First-principles data

PtNi7 [P-6m2], +0.5% uniaxial deformation along [11-20] / DFT-PBEsol / average DOS within approximately ±0.2 eV of the Fermi level 1.897 states/eV per atom / degree of spin polarisation around E_F -79.57 % / largest local magnetic moment (spin contribution) 0.720 μB / E_strain 0.267 meV per atom / axial stress under uniaxial loading (tensile positive) 1.309 GPa
Zr4GaC2S [P-6m2] / DFT (r2SCAN) / absorption cross section per unit volume of a small sphere in water from 400 to 700 nm 16 μm²/μm³ / absorption cross section per unit volume of a small sphere in water from 700 to 1350 nm 5.9 μm²/μm³
Pt2GaSb [P-6m2] / DFT (r2SCAN) / occupation n_5d per Pt atom 9.0 / occupied Pt 5d band centre relative to E_F -3.92 eV / occupation n_4s per Ga atom 1.3 / occupied Ga 4s band centre relative to E_F -6.74 eV / occupation n_4p per Ga atom 2.0 / occupied Ga 4p band centre relative to E_F -3.84 eV
Sr2Ca2Mn3TiO12 [Pm] / r2SCAN+U / Bader partial charge averaged over Sr sites 1.61 e / Bader partial charge averaged over Ca sites 1.62 e / Bader partial charge averaged over Mn sites 2.02 e / Bader partial charge averaged over Ti sites 2.37 e / Bader partial charge averaged over O sites -1.24 e
SiO2 [I-42d] / r2SCAN, of the electrons alone, at long wavelengths / birefringence magnitude 0.032 / refr. index 1.486; vs observed: SiO2 (amorphous): refractive index 1.46 (infrared); SiO2 (quartz (amethyst), P3121): size of the birefringence 0.009 (single crystal)
K2HfTaO6 [Fm-3m], rubidium substituting for potassium, on 1 of 8 sublattice sites / DFT (r2SCAN) / substitution energy 0.36 eV
Ga8BiAs7 [F-43m] / Boltzmann equation in r2SCAN / max/min LTC anisotropy at room temperature (DFT-r2SCAN + BTE) 1.00 / lattice thermal conductivity along the least conductive direction at room temperature (BTE, r2SCAN) 18.41 W m⁻¹ K⁻¹ / mean relative phonon linewidth at room temperature (r2SCAN) 0.5 % / directionally averaged lattice thermal conductivity κ_L at room temperature from the r2SCAN phonon BTE 18.41 W m⁻¹ K⁻¹
CeVO4F [C2/m] / r2SCAN+SOC / SOC-induced valence-band spin splitting 0.00 meV / VB spin-splitting coefficient α 0.00 eV Å / CB spin splitting 0.00 meV / k-linear conduction-band spin-splitting coefficient 0.00 eV Å
Hf2Fe5GaB2 [Pbam] / DFT (r2SCAN) / Fe–B nearest-neighbor distance 2.15 Å / Fe–Ga nearest-neighbor distance 2.52 Å / Hf–B nearest-neighbor distance 2.53 Å
TiVSi [P4/nmm], +1% uniaxial deformation along [100] / DFT (r2SCAN) / average DOS within approximately ±0.2 eV of the Fermi level 0.505 states/eV per atom / E_strain -0.229 meV per atom / axial stress under uniaxial loading (tensile positive) -0.436 GPa
Cs2NaSmCl6 [Fm-3m] / r2SCAN+rVV10 / incompressibility 24 GPa
Ti3Se4 (110) surface [C2/m], Se termination above Ti and Se / DFT (r2SCAN) / work function 4.65 eV